Simulation summary

When the Au-In-Sn compound Au2InSn in P-3m1, no. 164 (2/2 superlattice) is calculated with DFT (r2SCAN) (remark: doubtful: differences from other cells or methods may come from unequal k-meshes, smearings or other settings), the compression modulus is 87 GPa.
We ran DFT (r2SCAN) on Ta4GaC2P in P-6m2, no. 187 (remark: metallic, and in good metals electrons carry most of the heat) and found that its electronic part of the thermal conductivity at 300 K derived from the electrical resistivity via the W–F law is 35 W m-1 K-1, its B/G is 1.67, its longitudinal sound velocity is 5.61 km s⁻¹, its S-wave velocity V_S is 3.24 km s⁻¹, its mean sound speed is 3.59 km s⁻¹, its Debye characteristic temperature is 445 K and its minimal lattice thermal conductivity (k_min) is 1.2 W m-1 K-1.